Calculations on C4H20Cl4CoN2O4 [#2] with r²SCAN+U+rVV10 yield a second-order elastic constant C11 of 43.3 GPa, a second-order elastic constant C12 of 8.5 GPa, a second-order elastic constant C13 of 12.9 GPa, a second-order elastic constant C22 of 34.4 GPa, a second-order elastic constant C23 of 10.5 GPa and a second-order elastic constant C33 of 42.7 GPa. With DFT-r2SCAN, we obtain for Ta2TiTe4 [#12] a second-order elastic constant C46 of 3.2 GPa. With r²SCAN+rVV10, we obtain for Y4Sb2PS [P2/m] a second-order elastic constant C44 of 68.8 GPa, a second-order elastic constant C55 of 68.8 GPa, a second-order elastic constant C66 of 49.9 GPa, a second-order elastic constant C15 of -19.8 GPa, a second-order elastic constant C25 of 19.1 GPa and a second-order elastic constant C35 of -0.6 GPa. Calculations on In6Au4Ba [#187] with DFT-r2SCAN yield a second-order elastic constant C11 of 93.7 GPa, a second-order elastic constant C12 of 54.3 GPa, a second-order elastic constant C13 of 58.3 GPa, a second-order elastic constant C33 of 93.6 GPa and a second-order elastic constant C44 of 30.2 GPa. With DFT-r2SCAN, we obtain for Tm2SiO5 [P21/c] a second-order elastic constant C44 of 77.6 GPa, a second-order elastic constant C55 of 27.0 GPa, a second-order elastic constant C66 of 66.7 GPa, a second-order elastic constant C15 of -25.9 GPa, a second-order elastic constant C25 of -3.5 GPa and a second-order elastic constant C35 of -40.9 GPa. Calculations on C2H10Cr2N2O7 [#15] with r²SCAN+U+rVV10 yield a second-order elastic constant C44 of 11.5 GPa, a second-order elastic constant C55 of 13.7 GPa, a second-order elastic constant C66 of 7.2 GPa, a second-order elastic constant C15 of 3.0 GPa, a second-order elastic constant C25 of 0.4 GPa and a second-order elastic constant C35 of 5.2 GPa. With DFT-r2SCAN, we obtain for Ni3Ho2Si5 [#72] a second-order elastic constant C44 of 99.9 GPa, a second-order elastic constant C55 of 84.9 GPa and a second-order elastic constant C66 of 107 GPa. With r²SCAN+rVV10, we obtain for SbTeSe [#12] a second-order elastic constant C44 of 26.5 GPa, a second-order elastic constant C55 of 19.8 GPa, a second-order elastic constant C66 of 9.8 GPa, a second-order elastic constant C15 of -9.2 GPa, a second-order elastic constant C25 of 5.4 GPa and a second-order elastic constant C35 of 3.5 GPa. Calculations on ThCr2Si2-type Ru2BaAs2 [#139] with DFT-r2SCAN yield a second-order elastic constant C11 of 171 GPa, a second-order elastic constant C12 of 72.4 GPa, a second-order elastic constant C13 of 58.1 GPa, a second-order elastic constant C33 of 91.1 GPa, a second-order elastic constant C44 of 31.3 GPa and a second-order elastic constant C66 of 82.6 GPa. With DFT-r2SCAN, we obtain for La2PtGe3 [Pmm2] a second-order elastic constant C11 of 126 GPa, a second-order elastic constant C13 of 48.4 GPa and a second-order elastic constant C33 of 185 GPa. With DFT-r2SCAN, we obtain for Ti2Ge3Si [#20] a second-order elastic constant C44 of 70.4 GPa, a second-order elastic constant C55 of 95.3 GPa and a second-order elastic constant C66 of 98.9 GPa. With r²SCAN+rVV10, we obtain for YCsTe4 [#125] a second-order elastic constant C11 of 61.0 GPa, a second-order elastic constant C12 of 36.5 GPa, a second-order elastic constant C13 of 13.0 GPa, a second-order elastic constant C33 of 44.0 GPa, a second-order elastic constant C44 of 13.1 GPa and a second-order elastic constant C66 of 41.1 GPa. Calculations on Gd2NBr3 [P-1] with r²SCAN+rVV10 yield a second-order elastic constant C24 of 5.0 GPa, a second-order elastic constant C25 of -3.0 GPa, a second-order elastic constant C26 of 0.0 GPa, a second-order elastic constant C34 of -11.8 GPa, a second-order elastic constant C35 of 13.5 GPa and a second-order elastic constant C36 of -8.3 GPa. With DFT-r2SCAN, we obtain for Pd2Ga [P63/mmc] a second-order elastic constant C11 of 233 GPa, a second-order elastic constant C12 of 210 GPa, a second-order elastic constant C13 of 100 GPa, a second-order elastic constant C33 of 253 GPa and a second-order elastic constant C44 of 33.3 GPa. Calculations on Ga6IrY [#123] with DFT-r2SCAN yield a second-order elastic constant C11 of 143 GPa, a second-order elastic constant C12 of 63.7 GPa, a second-order elastic constant C13 of 84.5 GPa, a second-order elastic constant C33 of 132 GPa, a second-order elastic constant C44 of 36.7 GPa and a second-order elastic constant C66 of 33.9 GPa. Calculations on Pt2PdSe6 [#162] with r²SCAN+rVV10 yield a second-order elastic constant C11 of 175 GPa, a second-order elastic constant C12 of 61.1 GPa, a second-order elastic constant C13 of 36.8 GPa, a second-order elastic constant C33 of 41.3 GPa, a second-order elastic constant C44 of 30.2 GPa and a second-order elastic constant C15 of 19.5 GPa. Calculations on Cu3Au12In [P4/mmm] with DFT-r2SCAN yield a second-order elastic constant C11 of 166 GPa, a second-order elastic constant C12 of 138 GPa, a second-order elastic constant C13 of 137 GPa, a second-order elastic constant C33 of 163 GPa, a second-order elastic constant C44 of 22.0 GPa and a second-order elastic constant C66 of 25.2 GPa. With DFT-r2SCAN, we obtain for Ir7Tb4Ge6 [#229] a second-order elastic constant C11 of 293 GPa, a second-order elastic constant C12 of 111 GPa and a second-order elastic constant C44 of 114 GPa. With DFT-r2SCAN, we obtain for Cu4BaP2 [#166] a second-order elastic constant C11 of 162 GPa, a second-order elastic constant C12 of 74.0 GPa, a second-order elastic constant C13 of 54.9 GPa, a second-order elastic constant C33 of 155 GPa, a second-order elastic constant C44 of 29.6 GPa and a second-order elastic constant C14 of 30.2 GPa. Calculations on K2CoP4O12 [Cc] with r²SCAN+U yield a second-order elastic constant C11 of 106 GPa, a second-order elastic constant C12 of 25.6 GPa, a second-order elastic constant C13 of 27.6 GPa, a second-order elastic constant C22 of 63.8 GPa, a second-order elastic constant C23 of 16.3 GPa and a second-order elastic constant C33 of 65.5 GPa. Calculations on TaLiO3 [#62] with DFT-r2SCAN yield a second-order elastic constant C11 of 471 GPa, a second-order elastic constant C12 of 21.9 GPa, a second-order elastic constant C13 of 90.7 GPa, a second-order elastic constant C22 of 57.7 GPa, a second-order elastic constant C23 of 37.4 GPa and a second-order elastic constant C33 of 264 GPa. Calculations on MoNbZr [#107] with DFT-r2SCAN yield a second-order elastic constant C11 of 258 GPa, a second-order elastic constant C12 of 111 GPa, a second-order elastic constant C13 of 97.5 GPa, a second-order elastic constant C33 of 254 GPa, a second-order elastic constant C44 of -1.1 GPa and a second-order elastic constant C66 of 0.8 GPa. Calculations on Aurivillius-phase Nb2Bi2PbO9 [#36] with DFT-r2SCAN yield a second-order elastic constant C44 of 15.8 GPa, a second-order elastic constant C55 of 56.8 GPa and a second-order elastic constant C66 of 55.1 GPa. Calculations on Sn6Ir4La [#121] with DFT-r2SCAN yield a second-order elastic constant C11 of 233 GPa, a second-order elastic constant C12 of 76.0 GPa, a second-order elastic constant C13 of 81.1 GPa, a second-order elastic constant C33 of 255 GPa, a second-order elastic constant C44 of 60.6 GPa and a second-order elastic constant C66 of 34.8 GPa. Calculations on C14H12MnNO3 [#2] with r²SCAN+rVV10 yield a second-order elastic constant C44 of 6.4 GPa, a second-order elastic constant C55 of 3.9 GPa, a second-order elastic constant C66 of 6.0 GPa, a second-order elastic constant C14 of 0.2 GPa, a second-order elastic constant C15 of 0.1 GPa and a second-order elastic constant C16 of 0.2 GPa. With DFT-r2SCAN, we obtain for Al4Au3AgY2 [#115] a second-order elastic constant C11 of 161 GPa, a second-order elastic constant C12 of 67.3 GPa, a second-order elastic constant C13 of 92.5 GPa, a second-order elastic constant C33 of 154 GPa, a second-order elastic constant C44 of 46.2 GPa and a second-order elastic constant C66 of 37.4 GPa. Calculations on Pt9CoZr2 [#123] with DFT-r2SCAN yield a second-order elastic constant C11 of 330 GPa, a second-order elastic constant C12 of 192 GPa, a second-order elastic constant C13 of 194 GPa, a second-order elastic constant C33 of 330 GPa, a second-order elastic constant C44 of 122 GPa and a second-order elastic constant C66 of 118 GPa. With DFT-r2SCAN, we obtain for Fe2Ca2Ge2N [#12] a second-order elastic constant C46 of 10.7 GPa. Calculations on PtPdCaSr [#38] with DFT-r2SCAN yield a second-order elastic constant C44 of 23.5 GPa, a second-order elastic constant C55 of 32.9 GPa and a second-order elastic constant C66 of 29.6 GPa. Calculations on VMgF4 [#65] with r²SCAN+U yield a second-order elastic constant C11 of 209 GPa, a second-order elastic constant C12 of 15.7 GPa, a second-order elastic constant C13 of 98.3 GPa, a second-order elastic constant C22 of 235 GPa, a second-order elastic constant C23 of 54.9 GPa and a second-order elastic constant C33 of 171 GPa. Calculations on cubic TaNaO3 [#221] with DFT-r2SCAN yield a second-order elastic constant C11 of 483 GPa, a second-order elastic constant C12 of 78.2 GPa and a second-order elastic constant C44 of 85.5 GPa. Calculations on monoclinic BiSrO3 with DFT-r2SCAN yield a second-order elastic constant C11 of 185 GPa, a second-order elastic constant C12 of 101 GPa, a second-order elastic constant C13 of 75.8 GPa, a second-order elastic constant C22 of 205 GPa, a second-order elastic constant C23 of 74.2 GPa and a second-order elastic constant C33 of 203 GPa.